Calculated properties

According to GGA-PBEsol, perovskite CaCsH3 (Pm-3m, #221) has a unit cell volume (Z = 1) of 93.44 Å³ and a volume per atom of 18.69 Å³.
At the SevenNet-0 (machine-learned potential) level, TaSbO5 (I4mm, #107) shows a unit cell volume (14 atoms) of 263.9 Å³ and a volume per atom of 18.85 Å³.
At the GGA-PBEsol level, BPS4 (I-4) shows a unit cell volume (12 atoms) of 222.0 Å³ and a volume per atom of 18.50 Å³.
According to rVV10, rutile (TiO2) has a unit cell volume (6 atoms) of 64.44 Å³.
According to SCAN, MgCl2 (Pnnm, #58) has a unit cell volume (6 atoms) of 127.6 Å³.
At the HSE12s level, Cu3AsTe4 (I-42m, #121) shows a unit cell volume (Z = 2) of 430.3 Å³ and a volume per atom of 26.89 Å³.
According to PET-OMAD-S+D3(BJ) (machine-learned potential), C6H8N2O2 (P21/c, #14) has a unit cell volume (36 atoms) of 296.7 Å³.
According to r²SCAN, MnNi2As (Fm-3m) has a unit cell volume (16 atoms) of 196.3 Å³ and a volume per atom of 12.27 Å³.